First-principles data

Calculations on Ag2IrF8 in C2/m with r2SCAN+rVV10 yield a d ln M/d ln V of 0.05 and a B of 33.5 GPa.
Calculations on Hf$_{4}$InGaC$_{2}$ in P$\bar{6}$m2 with r2SCAN meta-GGA yield a shear modulus of elasticity of 105 GPa, an E-modulus of 255 GPa, a ν of 0.21, a density of 11.3 g/cm^3, a B of 144 GPa and a universal anisotropic index of 0.05.
Calculations on La$_{2}$MnIr$_{2}$ in Immm with r2SCAN meta-GGA (remark: metallic, and in good metals electrons carry most of the heat) yield a Pugh's ratio B/G of 4.23, a longitudinal sound velocity of 3.47 km s⁻¹, a v$_{t}$ of 1.47 km s⁻¹, a mean acoustic wave velocity of 1.66 km s⁻¹, a Debye characteristic temperature of 176 K and a lower limit of lattice thermal conductivity of 0.45 W m⁻¹ K⁻¹.
With r2SCAN+rVV10, we obtain for RbAuUSe$_{2}$S in C2/m an effective mass of electrons along the crystallographic b axis of 6.0 mₑ.